At the DFT-PBEsol level, Co2 Nb1 Ru2 Zr1 (Imm2) shows an electronic density of states near the Fermi level (within about 0.2 eV) of 1.151 states/eV per atom. At the HSE06+D3(BJ) level, Re1 S6 V2 (Cm) shows an electronic density of states near the Fermi level (within about 0.2 eV) of 0.319 states/eV per atom. At the DFT-r2SCAN level, Co1 Si1 Y1 (P4/nmm) shows an electronic density of states near the Fermi level (within about 0.2 eV) of 0.510 states/eV per atom, a degree of spin polarisation around EF of 15.57 % and a maximum local spin moment of 0.125 μB. According to vdW-DF2, Pd1 Rh2 Zn3 (P4/mmm) (-0.5% biaxial strain in the (100) plane) has an electronic density of states near the Fermi level (within about 0.2 eV) of 0.465 states/eV per atom, a strain energy Es of 0.365 meV atom⁻¹ and an average of the two in-plane principal stresses (tension taken as positive) of -0.671 GPa. According to r²SCAN-L, In2 Te1 (P63/mmc) has an electronic density of states near the Fermi level (within about 0.2 eV) of 0.248 states/eV per atom. According to r²SCAN+SOC, Nb3GaN (Cmcm) (+1.6% biaxial strain in the (001) plane, other dimensions held) has an electronic density of states near the Fermi level (within about 0.2 eV) of 0.475 states/eV per atom. At the DFT (LDA) level, Cu1 Ni1 Pb2 (P-3m1) (on the lattice of NiCuSb2) shows an electronic density of states near the Fermi level (within about 0.2 eV) of 0.462 states/eV per atom and an average Fermi velocity of 7.999 10⁵ m/s. At the SOGGA level, Ir2 La1 Sn2 (I4/mmm) (on the lattice of LaIr2Ga2) shows an electronic density of states near the Fermi level (within about 0.2 eV) of 0.504 states/eV per atom. According to DFT-r2SCAN, Al1 N2 Ti7 (Fm-3m) has an electronic density of states near the Fermi level (within about 0.2 eV) of 0.997 states/eV per atom, a GH of 76.79 GPa, a VRH Young's modulus of 200.5 GPa, a C11 of 265.6 GPa, a C12 of 124.8 GPa and a C44 of 81.36 GPa. At the rSCAN level, Ir1 Ni3 Y2 (R-3m) (on the lattice of Sc2IrNi3) shows an electronic density of states near the Fermi level (within about 0.2 eV) of 0.804 states/eV per atom. At the DFT-PBEsol level, W6RhNi (Pm-3) shows an electronic density of states near the Fermi level (within about 0.2 eV) of 1.109 states/eV per atom, a GH of 121.5 GPa, a VRH Young's modulus of 322.1 GPa, a C11 of 601.4 GPa, a C12 of 160.1 GPa and a C44 of 79.63 GPa. According to rMS-RPBEl, Heusler Rh2CuSn (Fm-3m) has an electronic density of states near the Fermi level (within about 0.2 eV) of 0.400 states/eV per atom and an average Fermi velocity of 5.167 10⁵ m/s.